Computed values

Q: What does HSE06 give for the (101) surface plane of AgCuIn$_2$Te$_4$ (space group I-4) (Cu-terminated, with Te and Ag beneath, from the bulk band edges)?
A: The surface electron affinity (EA) is 4.35 eV.

Task: estimate the r2SCAN result for CdScIO6 (space group P-31c).
Answer: average volume per atom 12.8 Å^3/atom